DFT results

CaNi4O6 [Cmcm, No. 63]
functional: r2SCAN+U
formation energy: -1.47 eV/atom

Ag2Pd2SbSn [P4mm, No. 99]
functional: r2SCAN+rVV10
formation energy: -0.20 eV/atom